Calculated properties

PBE0 predicts that a complex of substitutional Ca on the Hf site and substitutional Sr on the Hf site in monoclinic HfO2 (P2_1/c, #14) (remark: the host may rearrange around Ca_Hf–Sr_Hf(0); the host may rearrange around Ca_Hf(0); the host may rearrange around Sr_Hf(0)) has a binding energy of the complex ((Ca_{Hf}–Sr_{Hf})× formed from Ca_{Hf}× + Sr_{Hf}×, isolated defects minus complex) of 0.61 eV. DFT-r2SCAN gives N on O's site next to Si on Ge's site in α-quartz GeO2 (P3121) (remark: the host may rearrange around N_O–Si_Ge(+2); the host may rearrange around N_O(+2)) a binding energy of the complex ((N_{O}–Si_{Ge})•• formed from N_{O}•• + Si_{Ge}×, isolated defects minus complex) of -0.17 eV. DFT-HSE06 gives a complex of substitutional Al on the Ga site and the O self-interstitial in beta-Ga2O3 (C2/m, #12) (remark: the host may rearrange around Al_Ga–O_i(+2)) a binding energy of the complex ((Al_{Ga}–O_{i})•• formed from Al_{Ga}× + O_{i}• + h⁺, isolated defects minus complex) of 0.24 eV. DFT-HSE06 gives a complex of substitutional C on the Al site and the O self-interstitial in α-Al2O3 (R-3c, #167) (remark: the host may rearrange around C_Al–O_i(+3)) a binding energy of the complex ((C_{Al}–O_{i})••• formed from C_{Al}•• + O_{i}•, isolated defects minus complex) of 1.30 eV.